r²SCAN gives orthorhombic Sr3Pt2Si2 in Immm a states at the Fermi level of 0.65 per eV per atom. r²SCAN gives orthorhombic Pd4Zn8In in Pmm2 a states at the Fermi level of 0.34 per eV per atom.